Computed values

r²SCAN shifted to the HSE06 gap with spin–orbit coupling predicts that monoclinic K2Sc2ZrTe6 (#12) has a static refractive index n(0) of 2.92, an electronic dielectric constant of 8.51, an optical constant n at 589 nm of 3.32, a birefringence Δn at long wavelengths of 0.558, a refractive-index anisotropy at 589 nm of 0.589 and a direct absorption edge (α = 1 μm⁻¹) of 1.20 eV.
B3PW91 gives Ga4AlSb5 (Imm2) (+2.25% shear strain between [001] and [010]) a computed lowest direct bandgap of 1.024 eV. Experimentally, Al0.2Ga0.8Sb (alloy, F-43m) has a band gap of 0.94 eV (300 K, cast ingot, p-type 8.6e17 to 2.8e18 cm-3, optical).
r2SCAN predicts that Mg3Ir2Al (Fd-3m) has a real part of the dielectric constant at a wavelength of 633 nm of 0.38 and an Im(ε) at 633 nm of 21.
r2SCAN gives Cs3LiIrO4 (C2/c) a volume per atom of 20.6 Å^3/atom.
r²SCAN+U+rVV10 gives vivianite-type Co3(PO4)2·8H2O a net magnetization of 0.08 μ_B/atom.
r2SCAN gives monoclinic LuNbO4 (#13) a shear modulus of 68.4 GPa, a Young's modulus E of 180 GPa, a Poisson's ratio of 0.32, a ρ of 7.80 g/cm^3, a bulk modulus (K) of 159 GPa and an A^U of 0.48.
GW (G0W0@HSE06) predicts that monoclinic BaSrScNbO6 (#8) (+0.5% biaxial strain in the (001) plane) has a computed lowest direct bandgap of 4.920 eV.
r2SCAN gives rhombohedral Sr3TeO6 (#148) an energy separation ΔE to the next valence band of 0.00 eV.
HSE06 predicts that hexagonal BaAuSi (#187) has a computed band gap Eg of 0.00 eV.
r2SCAN gives tetragonal BaYAlO4 (#107) a B0 of 127 GPa.
r²SCAN+U gives orthorhombic MgFeInO4 (#74) (at 300 K) a phonon frequency below which 50% of the heat is carried for a grain size of 100 nm of 100 cm⁻¹ and a phonon frequency below which 90% of the heat is carried for a grain size of 100 nm of 264 cm⁻¹.
r²SCAN+DMFT at 600 K with no U on the anions and a fixed double counting predicts that hexagonal Zr5CoSb3 (#193) has a T_vis of a 10 nm metal film from DMFT of 27 %, a PM-phase bandgap Eg in the DMFT calculation of optical spectra of 0.0 eV, a ∫σ_DMFT(ω)dω/∫σ_band(ω)dω for ħω below 0.5 eV of 99 %, an α(5000 nm) from DMFT of 30.0 per μm, a reflectivity at 5000 nm (DMFT) of 85 % and a solar-weighted absorptance of a smooth, flat surface from dynamical mean-field theory of 45.3 %.
r²SCAN+rVV10 and r²SCAN predicts that Cd2TeS (P-4m2) has a dimensionless Fröhlich coupling strength for electrons of 0.379, a polaron binding energy E_pol (electron) of 11 meV, a polaronic electron mass of 0.12 m0, a hole Fröhlich coupling constant of 0.830, a polaronic binding energy of a hole of 24 meV and a polaron effective mass mp* (holes) of 0.59 m0.
r2SCAN predicts that cubic SrPt6P2 (#205) has an electric field gradient (EFG) Vzz at strontium nuclei of -2.64 ×10²¹ V/m², an asymmetry parameter of the electric field gradient at Sr of 0.00, an unsigned quadrupole coupling constant (QCC) of Sr of 19.4 MHz, a highest Sr NQR frequency of 3.24 MHz, an electric field gradient (EFG) Vzz at phosphorus nuclei of -1.68 ×10²¹ V/m² and an asymmetry parameter of the electric field gradient at P of 0.00.
HSE06 predicts that orthorhombic InAl2NAs2 (#71) (remark: without LO-TO splitting) has a highest phonon wavenumber at q = 0 (without LO–TO splitting) of 372 cm⁻¹.
r²SCAN+rVV10 gives n-decane (C10H22) an E above hull of 29 meV per atom, a cohesive energy per atom of 4.21 eV/atom and a ρ of 1.02 g/cm^3.
rVV10 predicts that cubic SiH4 (#217) has an elastic stiffness coefficient c11 of 6.59 GPa, an elastic stiffness coefficient c12 of 6.34 GPa, an elastic stiffness coefficient c44 of 7.50 GPa, an arithmetic mean of the Voigt and Reuss shear moduli of 2.20 GPa and a modulus of elasticity (Hill average) of 5.83 GPa.
r2SCAN predicts that tetragonal TaPt2 (#139) has a nearest-neighbour spacing d(Pt–Pt) of 2.73 Å and a Ta–Pt nearest-neighbor distance of 2.76 Å.
r²SCAN+rVV10 predicts that CsBaPS4 (Pnma) has a hole mass along the b-axis of 0.63 m0, a hole eff. mass (a direction) of 1.7 m0 and a hole eff. mass (c direction) of 17 m0.
r2SCAN gives orthorhombic ZrZn (#62) a N_4d(EF) of Zr in states/(eV·Zr atom) of 0.87 and a N_3d(EF) of Zn in states/(eV·Zn atom) of 0.018.
r2SCAN predicts that monoclinic MgZn3O4 (#8) has a volume per atom of 11.8 Å^3/atom.
r²SCAN with spin–orbit coupling gives holes in LaYCu2O2S2 (P4mm) a S (300 K, doping 1e+18 cm⁻³) of 612 μV/K, a S (300 K, doping 1e+19 cm⁻³) of 414 μV/K, a S (300 K, doping 1e+20 cm⁻³) of 224 μV/K and a S (300 K, doping 1e+21 cm⁻³) of 76 μV/K.
r²SCAN+DMFT at 600 K gives MgMnN2 (Pnma) (double counting: following, bands: r2scan, kelvin: 600) a DMFT magnetic-ion character of the band-edge states (lesser of the two edge values, 0 if there is no gap or a broad band defines it) of 0.00 %.
r²SCAN+rVV10 predicts that tetragonal TiAl3(112) on an AuCu3-type TmIn3(111) substrate has an interface separation energy of 1.91 J m⁻², a shortest film–substrate distance of 2.76 Å and a work function difference (TiAl3 minus TmIn3) of 0.14 eV.
r2SCAN predicts that orthorhombic Sr2PtAs2 (#71) has a spectral width of the hyperbolic region of 0.00 eV, a CIELAB chroma C*ab of 6, a L* value of 67.3, a color coordinate a* of 4, a b* (yellowness/blueness) of -5 and a solar absorptance of a flat surface of 60 %.
GW (G0W0@HSE06) gives an iodine atom occupying a sulfur lattice site (site 1 of 4) in triclinic SeS2 (#1) (6.25% I) a computed widest DOS gap near the Fermi level EF of 2.289 eV and a computed HOMO-LUMO gap of 2.289 eV.
r2SCAN predicts that Ta2NiGe (P-1) has a shear modulus of 88.5 GPa, a Young's modulus E of 233 GPa, a Poisson's ratio of 0.32, a ρ of 13.5 g/cm^3, a bulk modulus (K) of 213 GPa and an A^U of 0.84.
r²SCAN+rVV10 predicts that AuSnAs (C2) has a computed band gap Eg of 0.00 eV.
the study of doping limits (r²SCAN+rVV10, against HSE06's band edges) predicts that cubic MgIn2S4 (#227) has an EC − EF at the n-type doping limit of 0.20 eV and a Fermi-level limit for hole doping, measured upward from the top of the valence band of 1.31 eV.
r²SCAN shifted to the HSE06 gap predicts that Li2Pd(SO4)2 (P-1) has a direct absorption edge (α = 1 μm⁻¹) of 4.02 eV, a computed absorption onset relative to the band gap of 0.35 eV, a direct absorption edge (α = 10 μm⁻¹) of 4.09 eV, an α at 589 nm (direct transitions only) of 0.00 per μm and an ideal solar conversion efficiency of a 0.5 micron thick PV cell without phonon-assisted absorption of 0.3 %.
r²SCAN+U+rVV10 predicts that trigonal Cs3PbMn2Br9 (#164) has a net magnetization of 0.00 μ_B/atom.
r²SCAN with spin–orbit coupling predicts that conduction-band electrons in orthorhombic In2TiO5 (#63) has a S (900 K, doping 1e+18 cm⁻³) of -703 μV/K, a S (900 K, doping 1e+19 cm⁻³) of -505 μV/K, a S (900 K, doping 1e+20 cm⁻³) of -310 μV/K and a S (900 K, doping 1e+21 cm⁻³) of -138 μV/K.